Calculated properties

formula, symmetry, method, result, observed
SrGeO4H2, Cc, HSE06 hybrid DFT, computed smallest direct gap 5.89 eV, -
hexagonal GaS, -, HSE06 hybrid DFT, computed smallest direct gap 2.86 eV, "smallest direct gap = 2.8 eV (298 K, approximate one-photon absorption edge)"
Cr2ClF5, I4_1md, r2SCAN+U, computed smallest direct gap 2.96 eV, -
KMgO8, I-4c2, r2SCAN meta-GGA, computed smallest direct gap 1.23 eV, -
Ba(SCN)Cl, P21/m, HSE06 hybrid DFT, computed smallest direct gap 5.40 eV; calculated density 3.20 g/cc; energy above the convex hull of competing phases 124 meV per atom, -
ordered Ga0.5Al0.5As, P-4m2, r2SCAN+rVV10, computed smallest direct gap 1.64 eV, -
chalcopyrite ZnGeP2, I-42d, HSE06 hybrid DFT, computed smallest direct gap 2.02 eV, "smallest direct gap = 2.37 eV (chalcopyrite, 298 K)"
BiCuOS, P4/nmm, HSE06 hybrid DFT, computed smallest direct gap 1.58 eV; calculated density 8.31 g/cc; energy above the convex hull of competing phases -38 meV per atom, "optical gap = 1.1 eV (powder, 298 K, approximate, optical absorption spectroscopy)"
RbAu2Se2, C2/m, HSE06 hybrid DFT, computed smallest direct gap 2.36 eV, -
LaP5, P21/m, HSE06 hybrid DFT, computed smallest direct gap 1.35 eV, -
Nb2LiNaO6, R3, HSE06 hybrid DFT, computed smallest direct gap 4.78 eV, -
Cu2ZnBr2Cl2, Fmm2, HSE06 hybrid DFT, computed smallest direct gap 3.05 eV, -
TlKCl4, P2_1/c, HSE06 hybrid DFT, computed smallest direct gap 3.08 eV, -
HgCH4, P2_1/m, HSE06 hybrid DFT, computed smallest direct gap 3.95 eV, -
Rb2I6BrCl, P1, r2SCAN+rVV10, computed smallest direct gap 1.93 eV, -
Pd2AcKO4, P4/mmm, HSE06 hybrid DFT, computed smallest direct gap 1.72 eV, -